Simulation summary

Ga3AlSe4Te2 in No. 8 by DFT (PBEsol) → computed direct band gap 0.809 eV
MgP4 in No. 14, v_P defect, 4e position (0.4, 0.61, 0.1), grown under conditions most conducive to this defect by r2SCAN with HSE06 band edges → formation energy with the Fermi level at midgap 1.70 eV
Ba2Ni5Si4 in C2/m by DFT (r2SCAN) → spectral reflectance R(λ) at 450 nm 37 %, spectral reflectance R(λ) at 550 nm 44 %, spectral reflectance R(λ) at 633 nm 51 %, spectral reflectance R(λ) at 650 nm 52 %
TlPdTb in No. 189 by BEEF-vdW → density 11.20 g/cm3, density of states at the Fermi level 0.90 per eV per atom
indium arsenide/In0.125Ga0.875As0.125Sb0.875 heterojunction on a (001) GaAs0.0625Sb0.9375 substrate by HSE06 with spin–orbit coupling → electron barrier from InAs into In0.125Ga0.875As0.125Sb0.875 0.698 eV, hole barrier from InAs into In0.125Ga0.875As0.125Sb0.875 -0.576 eV, computed band gap Eg of InAs 0.303 eV, computed band gap Eg of In0.125Ga0.875As0.125Sb0.875 0.425 eV
MgNiGe in I4/mmm by DFT (r2SCAN) → magnetization M 0.07 μB/atom
La8Co3Zn2 in P2/m by DFT (r2SCAN) → avg. Bader charge (La) 0.94 e, avg. Bader charge (Co) -1.59 e, avg. Bader charge (Zn) -1.37 e
zirconium ditelluride (0001)/rubidium tetrafluoroaluminate (001) junction by r2SCAN+rVV10 → closest atomic contact across the interface 3.75 angstrom, interface dipole barrier 0.297 eV